ScMnCuPt (F-43m, cubic) / LDA / electronic density of states near the Fermi level (within about 0.2 eV) 0.727 states/eV per atom / mean Fermi velocity ⟨vF⟩ 4.122 10⁵ m/s / spin polarisation in the vicinity of the Fermi level -21.39 % / maximum local spin moment 3.505 μB
MnPdN2 (I-42d, tetragonal) / PBEsol / electronic density of states near the Fermi level (within about 0.2 eV) 0.748 states/eV per atom
Ti2Ag3 (110) surface (P4/nmm, tetragonal), 9.4 Å thick film / rMS-RPBEl / electronic density of states near the Fermi level (within about 0.2 eV) 0.657 states/eV per atom / spin polarisation in the vicinity of the Fermi level 7.35 % / maximum local spin moment 1.258 μB
Cu2GeTe3 (Imm2), -1.5% uniaxial strain along [001] / HSE06 / electronic density of states near the Fermi level (within about 0.2 eV) 0.067 states/eV per atom